Calculations on LaAg2Sn2 (I4/mmm) with r2SCAN+SOC yield a cell volume (Z = 2) of 246.6 Å³. Calculations on Au2LaSi2 (I4/mmm) with r²SCAN yield a cell volume (Z = 2) of 201.2 Å³. Calculations on PdYAs (P63mc) with r²SCAN yield a cell volume of 119.5 Å³ and a number of atoms in the cell of 6. With r²SCAN, we obtain for Ti4Ni2O (Fd-3m) a cell volume of 1437 Å³, a number of atoms in the cell of 112 and a volume per atom of 12.83 Å³.